formula  space group  method  result
In5Br4I  No. 12  SevenNet-l3i5 (machine-learned potential)  cell volume V 796.6 Å³; number of formula units Z 2
CoAsS  No. 31  r²SCAN  cell volume V (6 atoms) 88.14 Å³
Cd2Be2STe3  P3m1  PET-MAD-S 1.6 (machine-learned potential)  cell volume V 212.2 Å³; number of formula units Z 1
Ba2TiPbO6  No. 38  r²SCAN  cell volume V 292.3 Å³; number of atoms in the cell 20
delafossite CuYO2  R-3m  GGA-PBEsol  cell volume V (hexagonal axes) 180.8 Å³; number of formula units Z 3
NbCr  No. 166  GGA-PBE  cell volume V (hexagonal axes) 92.16 Å³; number of atoms in the cell 6; volume per atom 15.36 Å³
SiGeO4  No. 65  GGA-PBE  cell volume V 107.1 Å³; number of formula units Z 2
rock salt SrS  -  AM05  cell volume V 216.3 Å³; number of formula units Z 4; volume per atom 27.03 Å³